Simulation summary

When Ti3Rh3Ga2 (R3m) is calculated with DFT (r2SCAN), the G is 90.6 GPa, the E-modulus is 233 GPa, the Poisson's coefficient ν is 0.29, the mass density is 8.49 g/cm^3, the bulk modulus under hydrostatic loading is 184 GPa and the universal anisotropy index (5G_V/GR + KV/KR − 6) is 0.21.
When the RuAl(110)/Al2O3(11−20) (corundum structure) interface is calculated with r2SCAN+rVV10, the interfacial separation is 1.70 Å.